DFT results

CdNSe3 (R-3) was studied in r²SCAN+D3(BJ), where its density of states within about 0.4 eV of the Fermi level equals 0.195 states/eV per atom.
Within r²SCAN+SOC, Pt substituting for Rh in MgScRhZn (F-43m) (1 in 8) is found to have a density of states within about 0.4 eV of the Fermi level of 0.557 states/eV per atom.
LaAu4ZnAl2 (R-3m) was studied in r²SCAN+SOC, where its density of states within about 0.4 eV of the Fermi level equals 0.383 states/eV per atom.
the Nb-Ni compound NbNi (P4/nmm) was studied in DFT-PBEsol, where its density of states within about 0.4 eV of the Fermi level equals 0.724 states/eV per atom.
Within OFR2, palladium replacing rhodium (PdRh) in Rh-Ni-Al compound RhNi3Al4 (P4/mmm) (site fraction 1/4) is found to have a density of states within about 0.4 eV of the Fermi level of 0.436 states/eV per atom.
MgAgAs-type PdSbYb was studied in WC, where its density of states within about 0.4 eV of the Fermi level equals 5.361 states/eV per atom.
Within r²SCAN+SOC, cadmium replacing gold (CdAu) in barium gold zinc germanide (BaAuZn2Ge) (I4mm) (site fraction 1/5) is found to have a density of states within about 0.4 eV of the Fermi level of 0.358 states/eV per atom.
AsCaCu2P (P3m1) was studied in vdW-DF3-opt1, where its density of states within about 0.4 eV of the Fermi level equals 0.594 states/eV per atom.
As measured, unstrained NpSn3 (AuCu3 type, Pm-3m) has an ordered moment of 0.29 μB (for Np, from Mössbauer effect, not neutrons). Within PBEsol+SOC, the Np-Sn compound NpSn3 (P4/mmm) (ε_biax = +1% in the (100) plane) is found to have a density of states within about 0.4 eV of the Fermi level of 1.468 states/eV per atom, a largest spin moment on one atom of 3.233 μB and a largest orbital moment on one atom, in size of 2.935 μB.
the Nb-Mn compound Nb5Mn (P4/mmm) was studied in DFT-PBEsol, where its density of states within about 0.4 eV of the Fermi level equals 0.991 states/eV per atom.
Within DFT-r2SCAN, TaIrPtZn (I-4m2) is found to have a density of states within about 0.4 eV of the Fermi level of 0.299 states/eV per atom.
Within DFT-PBEsol, CuPt (Pmma) is found to have a density of states within about 0.4 eV of the Fermi level of 1.055 states/eV per atom.